Crystal & Symmetry & Method & r2SCAN-calculated chlorine adsorption energy ΔE_Cl [eV] \\
\hline
titanium copper phosphide TiCu₂P & I4₁/amd & r2SCAN meta-GGA & -1.555 \\